Computed values

| formula | symmetry | functional | result |
|---|---|---|---|
| tetragonal Cu2GdO2ScTe2 | P4mm | DFT-PBEsol | elastic modulus C44 11.52 GPa; largest single-site spin moment (m_max) 6.818 Bohr magnetons; ν (Hill average) 0.357; polycrystalline longitudinal sound velocity 4.028 km s⁻¹; polycrystalline transverse sound velocity 1.899 km s⁻¹; Debye temperature Θ_D from the average sound velocity 245.8 K |
| trigonal Mg2SeTe5Zn4 | P3m1 | PET-OMat-S (machine-learned potential) | elastic modulus C44 14.08 GPa; ν (Hill average) 0.310; polycrystalline longitudinal sound velocity 3.619 km s⁻¹; polycrystalline transverse sound velocity 1.900 km s⁻¹; Debye temperature Θ_D from the average sound velocity 203.3 K |
| trigonal Co6Pd | P-3m1 | MACE-MPA-0 (machine-learned potential) | elastic modulus C44 72.50 GPa; ν (Hill average) 0.301 |
| tetragonal C4MoZr3 | I4/mmm | PET-OMAD-S (machine-learned potential) | elastic modulus C44 123.5 GPa; ν (Hill average) 0.235; polycrystalline longitudinal sound velocity 7.826 km s⁻¹; polycrystalline transverse sound velocity 4.607 km s⁻¹; Debye temperature Θ_D from the average sound velocity 665.0 K |
| cubic AsAuBaCa | F-43m | DFT-PBEsol | elastic modulus C44 12.05 GPa; ν (Hill average) 0.326; polycrystalline longitudinal sound velocity 3.236 km s⁻¹; polycrystalline transverse sound velocity 1.643 km s⁻¹; Debye temperature Θ_D from the average sound velocity 183.2 K |
| tetragonal BeP4Si2Zn | I-4 | PET-MAD-S 1.6 (machine-learned potential) | elastic modulus C44 77.79 GPa; ν (Hill average) 0.218; polycrystalline longitudinal sound velocity 7.570 km s⁻¹; polycrystalline transverse sound velocity 4.546 km s⁻¹; Debye temperature Θ_D from the average sound velocity 572.9 K |
| rhombohedral CdS2Se2Zn3 | R-3m | MACE-MPA-0 (machine-learned potential) | elastic modulus C44 31.30 GPa; ν (Hill average) 0.362; polycrystalline longitudinal sound velocity 4.168 km s⁻¹; polycrystalline transverse sound velocity 1.940 km s⁻¹; Debye temperature Θ_D from the average sound velocity 243.8 K |
| trigonal GaIn2Te3 | P-3m1 | PET-MAD-S 1.6 (machine-learned potential) | elastic modulus C44 22.12 GPa; ν (Hill average) 0.290; polycrystalline longitudinal sound velocity 3.125 km s⁻¹; polycrystalline transverse sound velocity 1.699 km s⁻¹; Debye temperature Θ_D from the average sound velocity 184.5 K |
| rhombohedral Au4Co3IrTe8 | R-3m | SevenNet-l3i5 (machine-learned potential) | elastic modulus C44 6.54 GPa; ν (Hill average) 0.419; polycrystalline longitudinal sound velocity 3.261 km s⁻¹; polycrystalline transverse sound velocity 1.220 km s⁻¹; Debye temperature Θ_D from the average sound velocity 139.2 K |
| cubic AuHfIn | F-43m | WC | elastic modulus C44 68.51 GPa; ν (Hill average) 0.305; polycrystalline longitudinal sound velocity 4.050 km s⁻¹; polycrystalline transverse sound velocity 2.146 km s⁻¹; Debye temperature Θ_D from the average sound velocity 255.6 K |
| HfPtPdCu | I-4m2 | PET-MAD-S 1.6 (machine-learned potential) | elastic modulus C44 76.95 GPa; ν (Hill average) 0.332; polycrystalline longitudinal sound velocity 4.233 km s⁻¹; polycrystalline transverse sound velocity 2.125 km s⁻¹; Debye temperature Θ_D from the average sound velocity 286.1 K |
| tetragonal Co2FeRh | P4/mmm | PET-OMat-S (machine-learned potential) | elastic modulus C44 116.9 GPa; ν (Hill average) 0.245 |
| tetragonal yttrium disilicide | - | PET-MAD-S 1.6 (machine-learned potential) | elastic modulus C44 25.02 GPa; ν (Hill average) 0.367; polycrystalline longitudinal sound velocity 5.268 km s⁻¹; polycrystalline transverse sound velocity 2.415 km s⁻¹; Debye temperature Θ_D from the average sound velocity 302.9 K |
| cubic InLiPtZr | F-43m | DFT-PBEsol | elastic modulus C44 100.2 GPa; ν (Hill average) 0.277; polycrystalline longitudinal sound velocity 4.761 km s⁻¹; polycrystalline transverse sound velocity 2.645 km s⁻¹; Debye temperature Θ_D from the average sound velocity 341.9 K |
| Fe2Pt3Ni | P4/mmm | EAM (force field) | elastic modulus C44 87.82 GPa; ν (Hill average) 0.379; polycrystalline longitudinal sound velocity 4.183 km s⁻¹; polycrystalline transverse sound velocity 1.845 km s⁻¹; Debye temperature Θ_D from the average sound velocity 265.4 K |
| trigonal Ga2N2TaTi3 | P3m1 | MACE-MPA-0 (machine-learned potential) | elastic modulus C44 107.2 GPa; ν (Hill average) 0.250; polycrystalline longitudinal sound velocity 6.186 km s⁻¹; polycrystalline transverse sound velocity 3.571 km s⁻¹; Debye temperature Θ_D from the average sound velocity 498.1 K |